Computed values

## FeGa5 in I4/mcm, (101) surface, ending in half a plane of Ga over Ga
r²SCAN results
mean tensile surface stress (τ11 + τ22)/2: 0.7 N/m

## potassium metagallate (KGaO₂) in No. 46
HSE06 results
calculated bandgap energy: 4.67 eV

## NaTl₂AgI₄ in No. 10
r²SCAN+rVV10 results
mh at 5° to the (001) plane normal: 0.41 m0
hole effective mass at 5 degrees from the crystallographic a direction: 1.7 m0
hole mass along the b-axis: 1.8 m0

## NaVBr₄ in No. 2
r²SCAN+U+rVV10 results
intralayer hole effective mass: 2.2 m0
valence band DOS mass: 2.6 m0
effective density of states in the valence band at room temperature: 1e+20 per cm³
valence-band separation Ev1 − Ev2 within the VBM spin channel: 0.27 eV
energy separation between the spin-up and spin-down valence-band maxima: 0.40 eV

## Nb₂W₂CN₃ in No. 156, substitutional bismuth on the tungsten site (Bi_W) (site 1 of 4), 25% Bi-doped
SCAN+rVV10 results
average DOS within approximately ±0.4 eV of the Fermi level: 0.267 states/eV per atom

## Zr₀.₇₅Sn₀.₂₅O₂ in No. 14, random-alloy phase
r²SCAN results
E_form: -3.23 eV/atom

## CdZnTeSe in R3m
HSE06 + spin-orbit coupling results
number density of carriers of each sign without doping at 900 K: 2.7e+15 per cm³

## Sc4TaIr5 in P4/mmm
r²SCAN results
wavelength of the dip in R(λ): 410 nm
R at the reflectance dip: 35 %